DFT results

With r2SCAN, we obtain for a neutral Si vacancy (site 1 of 3) in Ca2Cu4Si3P (space group P4mm) (30-atom cell, from the pure elements) a defect formation enthalpy ΔHf of 2.01 eV.

With r2SCAN, we obtain for tetragonal Hf3TaZn2 (space group P4/mmm) an average imaginary part of the interband relative permittivity (800–2500 nm) of 27.

Calculations on triclinic C8H9CuN5O3S (space group P-1) with r2SCAN+rVV10 yield an energy above the ground-state hull of 383 meV/atom, a crystal binding energy relative to isolated atoms of 4.62 eV/atom and a ρ of 1.96 g/cm^3.

With r2SCAN, we obtain for monoclinic Zr3Fe5P4 (space group Pm) a number of electrons in occupied 4d states per Zr atom of 3.3, an occupied Zr 4d band center relative to the Fermi level of -3.12 eV, a number of electrons in occupied 3d states per Fe atom of 6.8, an occupied Fe 3d band center relative to the Fermi level of -2.58 eV, a number of electrons in occupied 3p states per P atom of 3.8 and an occupied P 3p band center relative to the Fermi level of -5.10 eV.

Calculations on rhombohedral Li2ReBr6 (space group R-3) with HSE06 yield a computed band-gap energy of 2.73 eV.

With r2SCAN, we obtain for tetragonal LaRhAg2 (space group I4/mmm) a plasma frequency of 3.78 eV, an RMS Fermi velocity of 7.31 ×10⁵ m/s, an electrical resistivity times electron MFP of 25.7 ×10⁻¹⁶ Ω m², a lowest Drude plasma frequency of 3.77 eV, a largest intraband plasma frequency of 3.78 eV and a best-axis ρλ of 25.3 ×10⁻¹⁶ Ω m².

With HSE06, we obtain for cubic NaCaPbNbO6 (space group F-43m) (remark: doubtful) a hole conductivity effective mass (directional harmonic mean) of 1.401 m_0.

Calculations on cubic Fr2LiLuI6 (space group Fm-3m) with r2SCAN+rVV10 yield an energy above the ground-state hull of 0.0 meV/atom, a ρ of 5.59 g/cm^3 and a formation energy with SOC of -1.606 eV/atom.